First-principles data

SCAN+rVV10 gives orthorhombic CoLuC2 in Amm2 (shear strain of +0.75% between the [001] and [010] directions) (remark: doubtful) an average vF of 2.546 10⁵ m/s. DFT-PBEsol gives cubic TaW in Fd-3m (lattice parameters set to WMo values) (remark: doubtful) an average vF of 7.585 10⁵ m/s. r²SCAN+rVV10 gives MgScRhSn in F-43m (remark: doubtful) an average vF of 6.183 10⁵ m/s. DFT-HSE06 predicts that tetragonal zirconium monosulfide (ZrS) in P4/nmm (remark: doubtful) has an average vF of 5.070 10⁵ m/s. DFT-PBEsol predicts that hexagonal ZnPtSr in P-6m2 (remark: doubtful) has an average vF of 6.331 10⁵ m/s. DFT-r2SCAN predicts that orthorhombic MgAgLa2 in Amm2 has an average vF of 3.249 10⁵ m/s, an isotropic shear modulus μ (Hill approximation) of 13.57 GPa, a Young's modulus (Voigt–Reuss–Hill average) of 35.96 GPa, a VRH Poisson's ratio of 0.325, a longitudinal wave velocity of the polycrystalline aggregate of 3.001 km/s and a vt (polycrystal) of 1.527 km/s. WC predicts that tetragonal Cd3Pt in P4/mmm (lattice parameters set to PtAu3 values) (remark: doubtful) has an average vF of 8.689 10⁵ m/s. WC gives orthorhombic lutetium monosilicide (LuSi) in Cmcm (lattice parameters set to HfSi values) (remark: doubtful) an average vF of 4.192 10⁵ m/s. LAK gives orthorhombic TaSiC2 in Pmm2 (remark: doubtful) an average vF of 4.315 10⁵ m/s. mBEEF predicts that tetragonal ZnLa2Ca in P4/mmm (remark: doubtful) has an average vF of 2.641 10⁵ m/s. DFT (LDA) gives ScRhAu2 in P4/mmm (remark: doubtful) an average vF of 4.243 10⁵ m/s. DFT (LDA) predicts that tetragonal Pt2TaLi in P4/mmm (remark: doubtful) has an average vF of 5.947 10⁵ m/s. DFT-HSE06 gives tetragonal ZnCu2Hf in P4/mmm (remark: doubtful) an average vF of 4.601 10⁵ m/s. DFT-PBEsol gives tetragonal CuTi3 in P4/mmm (remark: doubtful) an average vF of 2.163 10⁵ m/s. rev-vdW-DF2 gives SnTe in P42/mmc (on the lattice of PtTe) an average vF of 7.239 10⁵ m/s. DFT-PBEsol gives RhPtZnSn in Pmmm (remark: doubtful) an average vF of 8.476 10⁵ m/s.